Li2O4SrTh (Pmc2_1, #26) by DFT-r2SCAN => total magnetic moment 0.00 μB per formula unit